First-principles data

| compound | symmetry | theory | result |
|---|---|---|---|
| intermetallic V2Co | #140 | PBEsol | unit cell volume 146.4 Å³; number of atoms in the cell 12 |
| Al6GaP4As3 | R3m | SevenNet-l3i5 (machine-learned potential) | unit cell volume (hexagonal axes) 918.8 Å³; number of formula units Z 3; volume per atom 21.88 Å³ |
| BaCdLa2O5 | Immm | r2SCAN | cell volume (Z = 2) 306.8 Å³ |
| Nb4CrSb4 (niobium chromium antimonide) | #87 | r2SCAN | unit cell volume (Z = 2) 378.4 Å³ |
| Ti2SnN (titanium tin nitride) | #160 | HSE06 | unit-cell volume (hexagonal axes) 169.0 Å³; number of atoms in the cell 12 |
| AgV3O8 | P21/m | r2SCAN+D4 | unit-cell volume (24 atoms) 293.3 Å³ |
| Li3NbO4 (lithium niobium oxide) | #5 | HSE06 | cell volume V 293.1 Å³; number of atoms in the cell 32; volume per atom 9.160 Å³ |
| HfFe4Ge2 (hafnium iron germanide) | #136 | PBEsol | cell volume (14 atoms) 179.4 Å³ |
| B1 HfC | - | PBEsol | unit cell volume 98.39 Å³; number of formula units Z 4; volume per atom 12.30 Å³ |
| graphite (C) | #194 | LDA | unit-cell volume 34.16 Å³; number of atoms in the cell 4 |
| Pt5AlP | P4/mmm | PET-OMAD-S (machine-learned potential) | unit cell volume 103.2 Å³; number of formula units Z 1 |
| α-P4S3 | #62 | revPBE+D3 | cell volume (56 atoms) 1192 Å³; volume per atom 21.28 Å³ |
| Si7C | #38 | SG4 | conventional cell volume (16 atoms) 273.0 Å³ |
| MoMn7As6 (molybdenum manganese arsenide) | #12 | r2SCAN+rVV10 | cell volume (28 atoms) 459.5 Å³ |
| Ga4AlP5 | I-4 | GFN1-xTB (tight binding) | unit cell volume 445.3 Å³; number of formula units Z 2 |
| AgAl4 | C2/m | PET-MAD-S 1.6 (machine-learned potential) | unit cell volume (10 atoms) 161.5 Å³ |